First-principles data

| Formula | Space group | Case | Method | Remark | Result |
|---|---|---|---|---|---|
| ZrPd5Ga2 | I4/mmm | - | DFT (r2SCAN) | - | plasma frequency 3.59 eV; rms Fermi velocity 4.75 ×10⁵ m/s; resistivity times mean free path 20.7 ×10⁻¹⁶ Ω m²; lowest plasma frequency 2.94 eV; highest plasma frequency 3.87 eV; resistivity times mean free path along best axis 18.0 ×10⁻¹⁶ Ω m² |
| KLi₂VO₄ | I4̄2m | at a pressure of 2.5 GPa | MS0 | - | volume 12.0 Å³ per atom |
| Zr₂NiRuSb₂ | I4̄2d | - | DFT (r2SCAN) | without LO-TO splitting | highest zone-center phonon 238 cm⁻¹ |
| Zr₅Au₃S | P6₃/mcm | - | DFT (r2SCAN) | - | nearest neighbours (Zr–S) 2.56 Å; nearest neighbours (Zr–Zr) 2.81 Å; nearest neighbours (Zr–Au) 2.94 Å |